DFT results

HSE06 hybrid DFT gives tetraphosphorus hexasulfide (space group F-43m) a complexity factor of the electrons in HSE06 of 5.5, an electron mass in HSE06, in the lightest direction of 0.60 mₑ, an electron mass in HSE06, in the heaviest direction of 0.60 mₑ, a least vertical distance from the electrons' band to the next, near its edge, in HSE06 of 0.08 eV, an assured complexity factor of the electrons in HSE06 of 5.5 and an assured density-of-states mass of the electrons in HSE06 of 1.88 mₑ.